First-principles data

BaCu2Sb2 (P4/nmm, no. 129) / r²SCAN-L (remark: doubtful: it includes the strain energy of another functional's geometry) / energy of formation: -0.53 eV/atom
CuBe2GaTe4 (I-4) / r²SCAN+rVV10 / bulk modulus: 60 GPa